* chalcopyrite silver gallium selenide: r2SCAN, static, by perturbation theory powder-averaged static SHG coefficient 40.326 pm/V, largest zero-frequency second-harmonic coefficient d for co-polarized fields 55.10 pm/V
* AgBiP2Se6 (R3): r2SCAN, static, by perturbation theory powder-averaged static SHG coefficient 55.35 pm/V, largest zero-frequency second-harmonic coefficient d for co-polarized fields 78.88 pm/V